First-principles data

At the PET-MAD-S 1.6 (machine-learned potential) level, Hg$_4$S$_3$Se (No. 139) shows a volume of the conventional unit cell of 350.4 Å³, a number of atoms in the cell of 16 and a volume per atom of 21.90 Å³.
According to r2SCAN, CaMnRhP$_2$ (No. 119) has a unit cell volume of 158.8 Å³ and a number of formula units Z of 2.
According to r2SCAN, InNbO$_3$ (No. 122) has a unit cell volume (Z = 8) of 602.0 Å³ and a volume per atom of 15.05 Å³.
At the HISS level, MnRe3Ga4Si4 (I4mm) shows a cell volume V (24 atoms) of 314.1 Å³.
According to r2SCAN, LuMnNiGe$_2$ (No. 119) (remark: doubtful) has a unit cell volume (Z = 2) of 163.8 Å³ and a volume per atom of 16.38 Å³.
At the PBEsol level, Hf$_2$GaB$_2$Bi (No. 44) shows a unit cell volume (24 atoms) of 380.6 Å³ and a volume per atom of 15.86 Å³.
According to LDA, Ga$_2$TeSe (No. 164) has a unit cell volume (16 atoms) of 419.0 Å³ and a volume per atom of 26.19 Å³.
According to PBE, zinc selenide (ZnSe) has a volume of the unit cell (Z = 4) of 188.8 Å³ and a volume per atom of 23.60 Å³.
At the SevenNet-0 (machine-learned potential) level, sodium aurate (NaAuO$_2$) (No. 63) shows a cell volume V of 253.9 Å³, a number of formula units Z of 4 and a volume per atom of 15.87 Å³.
According to r²SCAN+rVV10, ScC3N5 (P21/c) has a cell volume V of 685.4 Å³ and a number of atoms in the cell of 72.
According to rev-vdW-DF2, rucklidgeite (PbBi$_2$Te$_4$) (No. 166) has a unit cell volume (hexagonal axes) of 729.5 Å³ and a number of formula units Z of 3.
According to r²SCAN+rVV10, cubic BaPtAs has a volume of the unit cell (12 atoms) of 304.6 Å³.